Calculated properties

Crystal & Space group & Functional & Remark & Result \\
\hline
Mo3Co2N & P4132 & r²SCAN & - & volume of the conventional unit cell (Z = 4) 292.3 Å³ \\
graphite (C) & P6$_3$/mmc & GFN1-xTB (tight binding) & - & volume of the conventional unit cell (4 atoms) 34.22 Å³ \\
Ag$_2$CuCo$_7$ & Amm2 & PET-OMat-S (machine-learned potential) & - & volume of the conventional unit cell (Z = 2) 252.5 Å³ \\
GaCsF$_4$ & Pmmn & r²SCAN & - & volume of the conventional unit cell 382.6 Å³; number of atoms in the cell 24; volume per atom 15.94 Å³ \\
Cu3Au-type Cu$_3$Pd & - & MS2 & - & volume of the conventional unit cell 48.84 Å³; number of atoms in the cell 4; volume per atom 12.21 Å³ \\
C$_7$H$_8$Te & P2$_1$ & rVV10 & - & volume of the conventional unit cell 357.3 Å³; number of atoms in the cell 32; volume per atom 11.16 Å³ \\
Zn$_4$Rh$_6$SrBa & P6/mmm & PET-OMat-S (machine-learned potential) & - & volume of the conventional unit cell 219.5 Å³; number of formula units Z 1 \\
CrRe$_2$ & P$\bar{3}$m1 & PBE & - & volume of the conventional unit cell (Z = 1) 42.28 Å³; volume per atom 14.09 Å³ \\
Ti$_3$LiO$_6$ & C2/m & r²SCAN & - & volume of the conventional unit cell (40 atoms) 414.4 Å³; volume per atom 10.36 Å³ \\
Pt$_3$Pa$_2$Li & C2/m & r²SCAN & - & volume of the conventional unit cell (12 atoms) 233.2 Å³ \\
C4H8N10S8 & P-1 & HSE06+D3(BJ) & - & volume of the conventional unit cell (30 atoms) 404.6 Å³ \\
ReW$_3$S$_8$ & Pmm2 & GFN1-xTB (tight binding) & doubtful: it relaxed to a cell whose proportions differ from the given one's by over 8% & volume of the conventional unit cell 205.9 Å³; number of formula units Z 1 \\
GaAl2B2N5 & Imm2 & r²SCAN & - & volume of the conventional unit cell (Z = 2) 172.5 Å³ \\
C$_3$F & R$\bar{3}$m & rev-vdW-DF2 & - & volume of the conventional unit cell (hexagonal axes, 24 atoms) 165.4 Å³ \\
MoHfN$_2$ & P$\bar{6}$m2 & MACE-MPA-0 (machine-learned potential) & doubtful: it relaxed to a cell whose proportions differ from the given one's by over 8% & volume of the conventional unit cell (Z = 1) 43.50 Å³ \\
HfNbGe & P63/mmc & r²SCAN & - & volume of the conventional unit cell (Z = 2) 106.6 Å³ \\